| crystal | symmetry | functional | result |
|---|---|---|---|
| Sm2MgIrO6 | P21/c | DFT-r2SCAN | stiffness coefficient c44 94.3 GPa; stiffness coefficient c55 55.9 GPa; stiffness coefficient c66 91.8 GPa; stiffness coefficient c15 -8.8 GPa; stiffness coefficient c25 -4.7 GPa; stiffness coefficient c35 15.6 GPa |
| Sr₂MnMoO₆ | P1 | r2SCAN+U | stiffness coefficient c11 213 GPa; stiffness coefficient c12 92.8 GPa; stiffness coefficient c13 88.7 GPa; stiffness coefficient c22 226 GPa; stiffness coefficient c23 99.8 GPa; stiffness coefficient c33 221 GPa |